Computed values

Within DFT (r2SCAN), the cesium lithium iodide CsLi2I3 (#63) is found to have a unit cell volume (Z = 4) of 889.0 Å³.

Within optB86b-vdW, Y2SiGe (Amm2) is found to have a volume of the unit cell of 175.9 Å³, a number of atoms in the cell of 8 and a volume per atom of 21.99 Å³.

the barium palladium hydride BaPdH2 (#123) was studied in DFT (r2SCAN), where its unit-cell volume (Z = 2) equals 127.3 Å³.

Within r2SCAN+D3(BJ), CdMgZn2Te4 (Pm) is found to have a cell volume V of 247.3 Å³ and a number of formula units Z of 1.